| Compound | Space group | Method | Result |
|---|---|---|---|
| Ca4PdAu | P4/mmm | r2SCAN | minimum Ca–Pd interatomic distance 3.06 Å; minimum Ca–Au interatomic distance 3.09 Å |
| Mn2PtTe6 | P-31m | r²SCAN+rVV10 | minimum Pt–Te interatomic distance 2.70 Å; minimum Mn–Te interatomic distance 2.73 Å |
| V2CrZn | P4/mmm, No. 123 | r2SCAN | minimum V–Cr interatomic distance 2.49 Å; minimum V–Zn interatomic distance 2.64 Å |
| La2CuIn | Fm-3m, No. 225 | r2SCAN | minimum La–Cu interatomic distance 3.33 Å; minimum La–In interatomic distance 3.33 Å |
| Ag2Al2TeS3 | C2 | r2SCAN | minimum Al–S interatomic distance 2.27 Å; minimum Ag–S interatomic distance 2.56 Å; minimum Al–Te interatomic distance 2.59 Å |
| Y3Ga3Si2 | Cmcm | r2SCAN | nearest-neighbour Ga–Ga distance 2.35 Å; minimum Ga–Si interatomic distance 2.40 Å; minimum Y–Ga interatomic distance 2.92 Å; minimum Y–Si interatomic distance 2.95 Å |
| ScMg2Au | Cmcm, No. 63 | r2SCAN | minimum Mg–Au interatomic distance 2.76 Å; minimum Sc–Au interatomic distance 2.85 Å |
| VBi | Pmma, No. 51 | r²SCAN+rVV10 | nearest-neighbour V–V distance 2.63 Å; minimum V–Bi interatomic distance 2.71 Å |
| Rb2Cu2NiF6 | C2/m | r²SCAN+U | minimum Cu–F interatomic distance 1.86 Å; minimum Ni–F interatomic distance 2.01 Å; minimum Rb–F interatomic distance 2.78 Å |
| C14H20N2O2 | P21, No. 4 | r²SCAN+rVV10 | minimum H–O interatomic distance 0.98 Å; minimum C–H interatomic distance 1.08 Å; minimum C–O interatomic distance 1.24 Å; minimum C–N interatomic distance 1.35 Å; nearest-neighbour C–C distance 1.39 Å |
| MoCoB3 | Cmcm, No. 63 | r2SCAN | nearest-neighbour B–B distance 1.77 Å; minimum Co–B interatomic distance 1.99 Å; minimum Mo–B interatomic distance 2.33 Å |
| Sr3InN | C2/m, No. 12 | r²SCAN+rVV10 | minimum Sr–N interatomic distance 2.35 Å; nearest-neighbour In–In distance 2.86 Å |
| Fe5Pd6Au | Immm, No. 71 | r2SCAN | minimum Fe–Pd interatomic distance 2.60 Å; nearest-neighbour Fe–Fe distance 2.66 Å; minimum Pd–Au interatomic distance 2.76 Å |
| Cs4InBr5 | I4, No. 79 | r²SCAN+rVV10 | minimum In–Br interatomic distance 2.86 Å; minimum Cs–Br interatomic distance 3.57 Å |
| C12H12CdCl2N2O2 | P-1, No. 2 | r²SCAN+rVV10 | minimum H–C interatomic distance 1.08 Å; minimum N–C interatomic distance 1.29 Å; minimum C–O interatomic distance 1.35 Å; nearest-neighbour C–C distance 1.38 Å; minimum N–Cd interatomic distance 2.45 Å; minimum Cd–Cl interatomic distance 2.60 Å |
| Ba2CaAg2CuF14 | C2/c, No. 15 | r²SCAN+U | minimum Cu–F interatomic distance 1.88 Å; minimum Ag–F interatomic distance 2.05 Å; minimum Ca–F interatomic distance 2.29 Å; minimum Ba–F interatomic distance 2.61 Å |
| Sc2Ru2C3 | C2/m | r2SCAN | minimum Ru–C interatomic distance 1.96 Å; minimum Sc–C interatomic distance 2.26 Å |
| IrV5Te12 | Cm | r²SCAN+rVV10 | minimum V–Te interatomic distance 2.60 Å; minimum Ir–Te interatomic distance 2.61 Å |
| Tl2PbPuS4 | P2/m | r²SCAN+rVV10 | minimum Pu–S interatomic distance 2.66 Å; minimum Pb–S interatomic distance 2.93 Å; minimum Tl–S interatomic distance 3.12 Å |
| 1T-TiTe2 | P-3m1 | r²SCAN+rVV10 | minimum Ti–Te interatomic distance 2.77 Å |
| ScTi2Pd9 | P4/mmm | r2SCAN | minimum Ti–Pd interatomic distance 2.71 Å; nearest-neighbour Pd–Pd distance 2.74 Å; minimum Sc–Pd interatomic distance 2.77 Å |
| Ag2TeI4 | I4/m, No. 87 | r²SCAN+rVV10 | minimum Ag–I interatomic distance 2.85 Å; minimum Te–I interatomic distance 2.99 Å |
| huntite-type CeFe3(BO3)4 | - | r²SCAN+U | minimum B–O interatomic distance 1.37 Å; minimum Fe–O interatomic distance 1.96 Å; minimum Ce–O interatomic distance 2.43 Å |
| FeCr2SeS3 | Cm, No. 8 | r2SCAN | minimum Cr–S interatomic distance 2.36 Å; minimum Fe–S interatomic distance 2.42 Å; minimum Cr–Se interatomic distance 2.52 Å |